DFT results

compound & space group & system & functional & unit-cell edge length a [angstrom] & unit-cell edge length c [angstrom] & mass density [g cm⁻³] & mean nearest-neighbour distance [angstrom] & smallest first-neighbour distance of niobium [angstrom] & longest center-to-vertex distance in the Nb coordination polyhedron [angstrom] & observed \\
\hline
NbN & I4$_1$md & +1.2% biaxial strain parallel to (001) & DFT-r2SCAN & 2.939 & 10.25 & 8.018 & 2.240 & 2.240 & 2.268 & unstrained NbN (hexagonal): density = 8.43 g/cm³ \\